Simulation summary

The (0001) surface of TlTmTe2 (R-3m) (ending in half a plane of Tl over Te) was studied in r²SCAN+rVV10, where its vertical relaxation of surface thallium (negative towards the centre of the slab) equals -0.38 angstrom.

Within r²SCAN+rVV10, the (110) surface of spinel Y2CdS4 (Fd-3m) (ending in half a plane of Y over S) is found to have a vertical relaxation of surface yttrium (negative towards the centre of the slab) of -0.16 angstrom.

the (0 0 1) MnP-type palladium monosilicide surface (Pnma) (terminated by Si over Pd) was studied in DFT (r2SCAN), where its vertical relaxation of surface silicon (negative towards the centre of the slab) equals -0.13 angstrom.

Within DFT (r2SCAN), the (1 0 0) surface of shimazakiite-4O (dicalcium diborate) (terminated by CaO2 (out of Ca2BO4) over B, half a plane of O, BO (out of Ca2BO4), Ca2O3 (out of Ca2BO4), B, half a plane of O, CaBO2 (out of Ca2BO4) and Ca2BO4) is found to have a vertical relaxation of surface oxygen (negative towards the centre of the slab) of -0.04 angstrom and a vertical relaxation of surface calcium (negative towards the centre of the slab) of -0.14 angstrom.

The (2 0 1) surface of monoclinic SnI2 (stannous iodide) (C2/m) (terminated by I over I and Sn) was studied in r²SCAN+rVV10, where its vertical relaxation of surface iodine (negative towards the centre of the slab) equals -0.07 angstrom.

the (0 2 1) orthorhombic Ba4In2O7 surface (Cmcm) (terminated by half a plane of In over Ba) was studied in r²SCAN+rVV10, where its vertical relaxation of surface indium (negative towards the centre of the slab) equals -0.65 angstrom.

Within DFT (r2SCAN), the (001) surface of CaSnO3 (Pnma) (ending in 2 O over O) is found to have a vertical relaxation of surface oxygen (negative towards the centre of the slab) of -0.20 angstrom.

the (11-21) CdI2-type titanium(II) chloride surface (P-3m1) (terminated by Cl over Ti) was studied in r²SCAN+U+rVV10, where its vertical relaxation of surface chlorine (negative towards the centre of the slab) equals 0.06 angstrom.

Within DFT (r2SCAN), the (10-14) rhombohedral Ba6In5N surface (R-3c) (terminated by Ba over Ba and 2 In) is found to have a vertical relaxation of surface barium (negative towards the centre of the slab) of -0.11 angstrom.

Within DFT (r2SCAN), the (120) surface of LaAgAs2 (Pbcm) (ending in As over As and La) is found to have a vertical relaxation of surface arsenic (negative towards the centre of the slab) of 0.06 angstrom.

Within r²SCAN+rVV10, the (0 0 1) orthorhombic BaDy2S4 surface (Pnma) (terminated by S over BaS) is found to have a vertical relaxation of surface sulfur (negative towards the centre of the slab) of -0.10 angstrom.

the (10-11) hexagonal CaNi2Si surface (P63/mmc) (terminated by half a plane of Si over Ni) was studied in DFT (r2SCAN), where its vertical relaxation of surface silicon (negative towards the centre of the slab) equals -0.14 angstrom.